DFT results

We ran DFT (PBEsol) on Hf4NiGe [#97] and found that its cell volume (12 atoms) is 216.6 Å³.

When KMo3O6 [#2] is calculated with r2SCAN meta-GGA, the cell volume is 288.8 Å³, the number of atoms in the cell is 20 and the volume per atom is 14.44 Å³.

When Ti9O17 [P-1] is calculated with DFT (PBEsol), the cell volume (Z = 2) is 540.1 Å³.

When Ba2OBr2 [#65] is calculated with DFT (PBE), the cell volume (Z = 2) is 320.5 Å³.

When CdZnSSe [#156] is calculated with DFT (PBEsol), the cell volume is 95.27 Å³ and the number of formula units Z is 1.

We ran DFT (PBE) on LaPd5Al2 [#139] and found that its cell volume is 270.1 Å³ and its number of formula units Z is 2.

When CaAuAl [#189] is calculated with SOGGA, the cell volume is 185.9 Å³ and the number of formula units Z is 3.

We ran r2SCAN meta-GGA on Co2AgGe4 [R-3m] and found that its cell volume (hexagonal axes) is 327.6 Å³ and its number of formula units Z is 3.

We ran r2SCAN meta-GGA on SrPdP2 [Cmcm] and found that its cell volume (16 atoms) is 314.6 Å³.

We ran DFT-LDA on BiSb2Te4 [#166] and found that its cell volume (hexagonal axes, 21 atoms) is 663.0 Å³.

When ZrTe [P-6m2] is calculated with r2SCAN meta-GGA, the cell volume is 48.70 Å³ and the number of atoms in the cell is 2.

We ran vdW-DF3-opt1 on La2PtSi [#11] and found that its cell volume is 200.8 Å³ and its number of atoms in the cell is 8.